First-principles data

NaUNpS4 (space group Imma, no. 74) / r2SCAN+rVV10 / mean Bader basin volume (Na) 10.7 Å³ / mean Bader basin volume (U) 20.1 Å³ / mean Bader basin volume (Np) 20.9 Å³ / mean Bader basin volume (S) 35.1 Å³
Fe14CoSi (space group Cmmm, no. 65) / r2SCAN meta-GGA / mean Bader basin volume (Fe) 11.4 Å³ / mean Bader basin volume (Co) 11.7 Å³ / mean Bader basin volume (Si) 13.8 Å³
LiNbFeGe (space group F-43m) / r2SCAN meta-GGA / mean Bader basin volume (Li) 2.7 Å³ / mean Bader basin volume (Nb) 15.2 Å³ / mean Bader basin volume (Fe) 14.2 Å³ / mean Bader basin volume (Ge) 18.3 Å³
LiMnInCl6 (space group P42nm) / r2SCAN+U / mean Bader basin volume (Li) 3.7 Å³ / mean Bader basin volume (Mn) 11.5 Å³ / mean Bader basin volume (In) 13.7 Å³ / mean Bader basin volume (Cl) 29.6 Å³
Ba2CrSe4 (space group Pnma, no. 62) / r2SCAN+rVV10 / mean Bader basin volume (Ba) 27.7 Å³ / mean Bader basin volume (Cr) 11.4 Å³ / mean Bader basin volume (Se) 34.6 Å³
SrCa2Ti2O7 (space group I4/mmm, no. 139) / r2SCAN meta-GGA / mean Bader basin volume (Sr) 15.4 Å³ / mean Bader basin volume (Ca) 12.1 Å³ / mean Bader basin volume (Ti) 6.5 Å³ / mean Bader basin volume (O) 13.4 Å³
Mg5NiZn4 (space group P4/mmm, no. 123) / r2SCAN meta-GGA / mean Bader basin volume (Mg) 6.1 Å³ / mean Bader basin volume (Ni) 24.7 Å³ / mean Bader basin volume (Zn) 27.5 Å³
Cu7Au3Ga4 (space group C2/m, no. 12) / r2SCAN meta-GGA / mean Bader basin volume (Cu) 12.1 Å³ / mean Bader basin volume (Au) 19.7 Å³ / mean Bader basin volume (Ga) 13.1 Å³
ScIn3S6 (space group P2_1/m, no. 11) / r2SCAN meta-GGA / mean Bader basin volume (Sc) 10.8 Å³ / mean Bader basin volume (In) 15.3 Å³ / mean Bader basin volume (S) 25.5 Å³
Co2OF3 (space group Cmcm, no. 63) / r2SCAN+U / mean Bader basin volume (Co) 8.5 Å³ / mean Bader basin volume (O) 12.8 Å³ / mean Bader basin volume (F) 12.2 Å³
Mg2VO4 (space group I4_1/amd, no. 141) / r2SCAN+U / mean Bader basin volume (Mg) 4.5 Å³ / mean Bader basin volume (V) 8.2 Å³ / mean Bader basin volume (O) 13.8 Å³
Tl2AcSbTe4 (space group P2/m, no. 10) / r2SCAN+rVV10 / mean Bader basin volume (Tl) 33.0 Å³ / mean Bader basin volume (Ac) 27.3 Å³ / mean Bader basin volume (Sb) 26.7 Å³ / mean Bader basin volume (Te) 43.6 Å³
SrCuPuS3 (space group Cmcm, no. 63) / r2SCAN meta-GGA / mean Bader basin volume (Sr) 19.1 Å³ / mean Bader basin volume (Cu) 13.4 Å³ / mean Bader basin volume (Pu) 19.8 Å³ / mean Bader basin volume (S) 27.9 Å³
Cs2HgSnCl6 (space group Fm-3m) / r2SCAN+rVV10 / mean Bader basin volume (Cs) 39.8 Å³ / mean Bader basin volume (Hg) 19.6 Å³ / mean Bader basin volume (Sn) 19.8 Å³ / mean Bader basin volume (Cl) 32.3 Å³
LaAuTe2 (space group Pm, no. 6) / r2SCAN+rVV10 / mean Bader basin volume (La) 22.9 Å³ / mean Bader basin volume (Au) 27.4 Å³ / mean Bader basin volume (Te) 35.5 Å³
Y5CuAl4 (space group P4/mmm) / r2SCAN meta-GGA / mean Bader basin volume (Y) 17.5 Å³ / mean Bader basin volume (Cu) 25.4 Å³ / mean Bader basin volume (Al) 29.1 Å³